Compound; Space group; Functional; Remark; Result
Pd3Sr2P3; Immm, No. 71; r²SCAN+SOC; The undoped crystal's own electrons and holes change the coefficient by 10 μV/K or more up to 10²¹ per cm³ at 300 K, up to 10²¹ at 600 K and up to 10²¹ at 900 K, and the second set's often at heavier doping and lower temperature too. Those values, of which some even have their sign reversed, hang on the overlap, and on giving electrons and holes the same relaxation time. r2SCAN can close a real gap; "undoped conductivity over relaxation time (c, 300 K) 56 ×10¹⁸ per Ω m s; undoped conductivity over relaxation time (c, 600 K) 62 ×10¹⁸ per Ω m s; undoped conductivity over relaxation time (c, 900 K) 67 ×10¹⁸ per Ω m s"
Cs2PdSb2; Cmcm; r²SCAN+SOC; The undoped crystal's own electrons and holes change the coefficient by 10 μV/K or more up to 10¹⁹ per cm³ at 900 K, and the second set's often at heavier doping and lower temperature too. Those values, of which some even have their sign reversed, hang on the gap, and on giving electrons and holes the same relaxation time. HSE06 gives these bands a gap of 1.23 eV; "undoped conductivity over relaxation time (a, 600 K) 0.0027 ×10¹⁸ per Ω m s; undoped conductivity over relaxation time (a, 900 K) 0.097 ×10¹⁸ per Ω m s; undoped conductivity over relaxation time (b, 600 K) 0.00060 ×10¹⁸ per Ω m s; undoped conductivity over relaxation time (b, 900 K) 0.020 ×10¹⁸ per Ω m s; undoped conductivity over relaxation time (c, 600 K) 0.0018 ×10¹⁸ per Ω m s; undoped conductivity over relaxation time (c, 900 K) 0.062 ×10¹⁸ per Ω m s"
Ag2HgSiTe2Se2; C2; HSE06+SOC; -; "undoped conductivity over relaxation time (600 K) 0.00058 ×10¹⁸ per Ω m s; undoped conductivity over relaxation time (900 K) 0.021 ×10¹⁸ per Ω m s"
Bi2LuO4Cl; P4/mmm, No. 123; r²SCAN+SOC; -; undoped conductivity over relaxation time (900 K) 0.00028 ×10¹⁸ per Ω m s
Sr2LiNH2; Pnma, No. 62; r²SCAN+SOC; The holes are so heavy that they may hop rather than move in bands, which the calculation assumes; "undoped conductivity over relaxation time (a, 900 K) 0.00067 ×10¹⁸ per Ω m s; undoped conductivity over relaxation time (b, 900 K) 0.00035 ×10¹⁸ per Ω m s"
beta-Zn2BaP2; -; HSE06+SOC; -; "undoped conductivity over relaxation time (300 K) 4e-05 ×10¹⁸ per Ω m s; undoped conductivity over relaxation time (600 K) 0.019 ×10¹⁸ per Ω m s; undoped conductivity over relaxation time (900 K) 0.20 ×10¹⁸ per Ω m s"
Al2SbAs; P-4m2; HSE06+SOC; -; "undoped conductivity over relaxation time (600 K) 3.5e-05 ×10¹⁸ per Ω m s; undoped conductivity over relaxation time (900 K) 0.0030 ×10¹⁸ per Ω m s"
orthorhombic BaSi2; Pnma; r²SCAN+SOC; The undoped crystal's own electrons and holes change the coefficient by 10 μV/K or more up to 10¹⁸ per cm³ at 900 K, and the second set's often at heavier doping and lower temperature too. Those values hang on the gap, and on giving electrons and holes the same relaxation time. r2SCAN usually makes a gap too narrow. HSE06 gives these bands a gap of 1.28 eV; "undoped conductivity over relaxation time (600 K) 0.00033 ×10¹⁸ per Ω m s; undoped conductivity over relaxation time (900 K) 0.017 ×10¹⁸ per Ω m s"
GaInZn3O6; R3m, No. 160; r²SCAN+SOC; -; "undoped conductivity over relaxation time (a, 900 K) 0.00058 ×10¹⁸ per Ω m s; undoped conductivity over relaxation time (c, 900 K) 0.00053 ×10¹⁸ per Ω m s"
CuAg3S2; I41/a, No. 88; r²SCAN+SOC; The undoped crystal's own electrons and holes change the coefficient by 10 μV/K or more up to 10¹⁸ per cm³ at 900 K, and the second set's often at heavier doping and lower temperature too. Those values hang on the gap, and on giving electrons and holes the same relaxation time. r2SCAN usually makes a gap too narrow. HSE06 gives these bands a gap of 1.94 eV; undoped conductivity over relaxation time (900 K) 0.0050 ×10¹⁸ per Ω m s
Sc2Te3; C2/m, No. 12; r²SCAN+SOC; The undoped crystal's own electrons and holes change the coefficient by 10 μV/K or more up to 10¹⁹ per cm³ at 300 K, up to 10²⁰ at 600 K and up to 10²⁰ at 900 K, and the second set's often at heavier doping and lower temperature too. Those values, of which some even have their sign reversed, hang on the overlap, and on giving electrons and holes the same relaxation time. r2SCAN can close a real gap. HSE06 gives these bands a gap of 0.22 eV; "undoped conductivity over relaxation time (best conducting, 300 K) 3.3 ×10¹⁸ per Ω m s; undoped conductivity over relaxation time (best conducting, 600 K) 6.6 ×10¹⁸ per Ω m s; undoped conductivity over relaxation time (best conducting, 900 K) 11 ×10¹⁸ per Ω m s; undoped conductivity over relaxation time (second, 300 K) 3.2 ×10¹⁸ per Ω m s; undoped conductivity over relaxation time (second, 600 K) 6.5 ×10¹⁸ per Ω m s; undoped conductivity over relaxation time (second, 900 K) 10 ×10¹⁸ per Ω m s"
TlHgAsS3; Cmce; r²SCAN+SOC; -; "undoped conductivity over relaxation time (a, 900 K) 0.00052 ×10¹⁸ per Ω m s; undoped conductivity over relaxation time (b, 900 K) 0.00038 ×10¹⁸ per Ω m s; undoped conductivity over relaxation time (c, 900 K) 0.0012 ×10¹⁸ per Ω m s"
As2Se2S; C2/m; r²SCAN+SOC; The undoped crystal's own electrons and holes change the coefficient by 10 μV/K or more up to 10¹⁸ per cm³ at 600 K and up to 10¹⁹ at 900 K, and the second set's often at heavier doping and lower temperature too. Those values, of which some even have their sign reversed, hang on the gap, and on giving electrons and holes the same relaxation time. r2SCAN usually makes a gap too narrow. HSE06 gives these bands a gap of 1.08 eV; "undoped conductivity over relaxation time (600 K) 0.0063 ×10¹⁸ per Ω m s; undoped conductivity over relaxation time (900 K) 0.14 ×10¹⁸ per Ω m s"
Y4C7; P21/c; HSE06+SOC; -; "undoped conductivity over relaxation time (third, 300 K) 0.00040 ×10¹⁸ per Ω m s; undoped conductivity over relaxation time (third, 600 K) 0.027 ×10¹⁸ per Ω m s; undoped conductivity over relaxation time (third, 900 K) 0.16 ×10¹⁸ per Ω m s"
Cd3ZnO4; Cmmm; r²SCAN+SOC; The undoped crystal's own electrons and holes change the coefficient by 10 μV/K or more up to 10¹⁹ per cm³ at 300 K, up to 10²⁰ at 600 K and up to 10²⁰ at 900 K, and the second set's often at heavier doping and lower temperature too. Those values, of which some even have their sign reversed, hang on the gap, and on giving electrons and holes the same relaxation time. r2SCAN usually makes a gap too narrow. HSE06 gives these bands a gap of 0.92 eV; "undoped conductivity over relaxation time (c, 300 K) 0.25 ×10¹⁸ per Ω m s; undoped conductivity over relaxation time (c, 600 K) 1.8 ×10¹⁸ per Ω m s; undoped conductivity over relaxation time (c, 900 K) 4.5 ×10¹⁸ per Ω m s"
GaCdNd; P-62m, No. 189; HSE06; -; "undoped conductivity over relaxation time (a, 300 K) 26 ×10¹⁸ per Ω m s; undoped conductivity over relaxation time (a, 600 K) 27 ×10¹⁸ per Ω m s; undoped conductivity over relaxation time (a, 900 K) 29 ×10¹⁸ per Ω m s; undoped conductivity over relaxation time (c, 300 K) 110 ×10¹⁸ per Ω m s; undoped conductivity over relaxation time (c, 600 K) 100 ×10¹⁸ per Ω m s; undoped conductivity over relaxation time (c, 900 K) 110 ×10¹⁸ per Ω m s"